First-principles data

crystal	space group	method	thermal pressure at 300 K (a) [MPa/K]	thermal pressure at 300 K (b) [MPa/K]	thermal pressure at 300 K (c) [MPa/K]
Ta5Ni4P4	I4/m, tetragonal	r²SCAN	5.3	5.3	5.8